## YAl5N6 [C2/m]
PET-MAD-S 1.6 (machine-learned potential) results
cell volume V (24 atoms): 224.1 Å³

## Tl3TaS4 [I-43m]
HSE06 results
unit cell volume (Z = 2): 475.2 Å³

## Nb3VC2Si2 [Pm]
r2SCAN+D3(BJ) results
unit-cell volume: 105.3 Å³
number of formula units Z: 1

## ScInGaN3 [P3m1]
PET-OMat-S+D3(BJ) (machine-learned potential) results
conventional cell volume (6 atoms): 66.96 Å³

## Sc2Ge2Te5 [P-3m1]
rev-vdW-DF2 results
cell volume V: 256.9 Å³
number of formula units Z: 1
volume per atom: 28.54 Å³

## LiHg3O2 [R-3m]
LDA results
unit cell volume (hexagonal axes): 311.9 Å³
number of formula units Z: 3

## RuP3O9 [P-1]
r2SCAN results
cell volume V (26 atoms): 365.3 Å³
volume per atom: 14.05 Å³

## C2H4P4 [Cc]
rVV10 results
conventional cell volume (Z = 4): 647.0 Å³

## HfTiSi4 [C2/m]
HSE06 results
cell volume V: 179.7 Å³
number of formula units Z: 2

## γ-copper(I) iodide
SevenNet-0 (machine-learned potential) results
unit-cell volume: 221.8 Å³
number of formula units Z: 4

## cubic lanthanum aluminate [Pm-3m]
PBEsol results
unit cell volume (5 atoms): 53.76 Å³
volume per atom: 10.75 Å³

## Cu2CdSnTe3S [Cm]
r2SCAN results
cell volume V (16 atoms): 444.1 Å³

## Hf2CSn [R-3m]
vdW-DF2 results
volume of the unit cell (hexagonal axes, Z = 3): 225.9 Å³
volume per atom: 18.83 Å³

## ZnAgAl2 [P4/mmm]
PET-OMat-S (machine-learned potential) results
unit-cell volume: 65.71 Å³
number of atoms in the cell: 4

## lanthanum oxysulfate (La2O2(SO4)) [C2/c]
revPBE results
unit-cell volume: 519.8 Å³
number of formula units Z: 4

## Ti7N8 [Fm-3m]
r2SCAN results
conventional cell volume (60 atoms): 592.8 Å³

## antifluorite magnesium germanide [Fm-3m]
PBE+rVV10L results
cell volume V: 263.5 Å³
number of formula units Z: 4

## NaLaZr2O6 [I-42m]
SevenNet-0 (machine-learned potential) results
unit-cell volume (Z = 2): 279.6 Å³

## Ir4Hg3Si [I4/mmm]
r2SCAN+SOC results
volume of the unit cell: 256.6 Å³
number of atoms in the cell: 16

## Ca2AcPaP4 [P2/m]
r2SCAN+rVV10 results
volume of the conventional unit cell: 206.8 Å³
number of atoms in the cell: 8

## Ta2VB6 [R-3m]
PBE results
cell volume V (hexagonal axes, 27 atoms): 238.7 Å³

## K3Na2AgTe3 [Amm2]
PBE0-1/3+SOC results
conventional cell volume (18 atoms): 578.0 Å³
volume per atom: 32.11 Å³

## Eu7Co4InGe12 [P4/m]
PBE+U results
unit-cell volume (Z = 1): 502.8 Å³

## sodium zinc antimonide (NaZnSb) [P63mc]
HSE06 results
unit cell volume: 137.0 Å³
number of atoms in the cell: 6